We ran DFT-r2SCAN on Cu7Au3Al4 [C2/m] and found that its C_abs/V of a small sphere in water (400–700 nm) is 21 μm²/μm³ and its C_abs/V of a small sphere in water (700–1350 nm) is 3.4 μm²/μm³. When Mg4ZnGa [R-3m] is calculated with DFT-r2SCAN, the C_abs/V of a small sphere in water (400–700 nm) is 15 μm²/μm³ and the C_abs/V of a small sphere in water (700–1350 nm) is 4.3 μm²/μm³. We ran DFT-r2SCAN on Au4In2Sn [R-3m] and found that its C_abs/V of a small sphere in water (400–700 nm) is 9.7 μm²/μm³ and its C_abs/V of a small sphere in water (700–1350 nm) is 1.8 μm²/μm³. We ran DFT-r2SCAN on YMg2P2 [P-3m1] and found that its C_abs/V of a small sphere in water (400–700 nm) is 7.3 μm²/μm³ and its C_abs/V of a small sphere in water (700–1350 nm) is 19 μm²/μm³. We ran r²SCAN+U on Ba4CrTa3O12 [Im-3m] and found that its C_abs/V of a small sphere in water (400–700 nm) is 2.0 μm²/μm³ and its C_abs/V of a small sphere in water (700–1350 nm) is 24 μm²/μm³. When BaYPt2Ga2 [P-3m1] is calculated with DFT-r2SCAN, the C_abs/V of a small sphere in water (400–700 nm) is 29 μm²/μm³ and the C_abs/V of a small sphere in water (700–1350 nm) is 4.7 μm²/μm³. We ran r²SCAN+rVV10 on Hg5Te4S [R3m] and found that its C_abs/V of a small sphere in water (400–700 nm) is 13 μm²/μm³ and its C_abs/V of a small sphere in water (700–1350 nm) is 2.7 μm²/μm³. We ran DFT-r2SCAN on HfRh2 [Pnma] and found that its C_abs/V of a small sphere in water (400–700 nm) is 12 μm²/μm³ and its C_abs/V of a small sphere in water (700–1350 nm) is 4.1 μm²/μm³. We ran DFT-r2SCAN on WNi6Zn [P4/mmm] and found that its C_abs/V of a small sphere in water (400–700 nm) is 9.6 μm²/μm³ and its C_abs/V of a small sphere in water (700–1350 nm) is 2.3 μm²/μm³. When Co2PtTe6 [P-31m] is calculated with r²SCAN+rVV10, the C_abs/V of a small sphere in water (400–700 nm) is 16 μm²/μm³ and the C_abs/V of a small sphere in water (700–1350 nm) is 5.2 μm²/μm³. We ran DFT-r2SCAN on TiNbCP [P6_3mc] and found that its C_abs/V of a small sphere in water (400–700 nm) is 13 μm²/μm³ and its C_abs/V of a small sphere in water (700–1350 nm) is 4.9 μm²/μm³. When Mg4Ir2InSn [P-6m2] is calculated with DFT-r2SCAN, the C_abs/V of a small sphere in water (400–700 nm) is 23 μm²/μm³ and the C_abs/V of a small sphere in water (700–1350 nm) is 7.9 μm²/μm³. When Mg2Pd4Ga3 [C2/m] is calculated with DFT-r2SCAN, the C_abs/V of a small sphere in water (400–700 nm) is 29 μm²/μm³ and the C_abs/V of a small sphere in water (700–1350 nm) is 4.0 μm²/μm³. We ran DFT-r2SCAN on V6NiGe [Pm-3] and found that its C_abs/V of a small sphere in water (400–700 nm) is 12 μm²/μm³ and its C_abs/V of a small sphere in water (700–1350 nm) is 2.6 μm²/μm³. When LaNi3PtB [P6/mmm] is calculated with DFT-r2SCAN, the C_abs/V of a small sphere in water (400–700 nm) is 13 μm²/μm³ and the C_abs/V of a small sphere in water (700–1350 nm) is 4.9 μm²/μm³. We ran DFT-r2SCAN on YMgGe [I4/mmm] and found that its C_abs/V of a small sphere in water (400–700 nm) is 14 μm²/μm³ and its C_abs/V of a small sphere in water (700–1350 nm) is 7.1 μm²/μm³.